DFT results

| Formula | Symmetry | Theory | Cell volume V [Å³] | Number of formula units Z | Volume per atom [Å³] |
|---|---|---|---|---|---|
| Pb3S2Te | I4/mmm, tetragonal | MACE-MPA-0 (machine-learned potential) | 363.6 | 2 | 30.30 |